DFT results

## Y3AgO6 (P2/m)
MACE-MPA-0 (machine-learned potential) results
conventional cell volume (10 atoms): 139.7 Å³
volume per atom: 13.97 Å³

## cubic lithium tantalum oxide (Li₅Ta₄O₈) (F4̄3m)
SevenNet-l3i5 (machine-learned potential) results
remark: doubtful: the cells may differ in a second way, such as a distortion that only some of them made, so their differences needn't come from the stated change
volume of the unit cell (68 atoms): 658.1 Å³

## monoclinic P₂SSe₂ (C2/m)
rVV10 results
unit-cell volume (20 atoms): 456.9 Å³
volume per atom: 22.84 Å³

## orthorhombic BaSn₂AsN (C222₁)
r2SCAN results
unit cell volume: 566.8 Å³
number of formula units Z: 4

## monoclinic indium gallium aluminum phosphide (In₂Ga₃AlP₆) (Cm)
GFN1-xTB (tight binding) results
unit-cell volume (24 atoms): 558.7 Å³

## tetragonal indium gallium nitride (In₃Ga₂N₅) (I4̄m2)
r2SCAN results
unit cell volume (20 atoms): 276.9 Å³

## MgGeTeO6 (P42nm)
r2SCAN results
cell volume (18 atoms): 184.7 Å³
volume per atom: 10.26 Å³

## tetragonal Sc₂HfTiRu₂Co₂ (P4mm)
CHGNet 0.3.0 (machine-learned potential) results
cell volume V (8 atoms): 125.9 Å³
volume per atom: 15.74 Å³

## monoclinic lanthanum thallium sulfide (LaTl₅S₄) (C2/m)
PET-OMat-S (machine-learned potential) results
cell volume V: 654.2 Å³
number of atoms in the cell: 20
volume per atom: 32.71 Å³

## tetragonal Ti₂Pt₉Sn intermetallic (P4/mmm)
PBEsol results
volume of the conventional unit cell: 183.0 Å³
number of formula units Z: 1

## hexagonal SmZnTl intermetallic (P6₃/mmc)
r2SCAN results
unit cell volume: 143.2 Å³
number of formula units Z: 2

## orthorhombic calcium gallium silicide (Ca₃Ga₃Si₂) (Cmcm)
r2SCAN results
cell volume (Z = 4): 724.8 Å³

## hexagonal SrNi₂Al₃ intermetallic (P6/mmm)
SevenNet-l3i5 (machine-learned potential) results
cell volume V: 104.3 Å³
number of atoms in the cell: 6

## Zn3HgS2Se2 (C2)
MACE-MPA-0 (machine-learned potential) results
conventional cell volume: 375.2 Å³
number of atoms in the cell: 16

## orthorhombic WRuIr₂ intermetallic (Amm2)
HSE06 results
unit cell volume (16 atoms): 225.2 Å³
volume per atom: 14.07 Å³

## monoclinic Rb₂TiCl₂I₄ (C2/m)
r2SCAN results
unit cell volume: 664.4 Å³
number of formula units Z: 2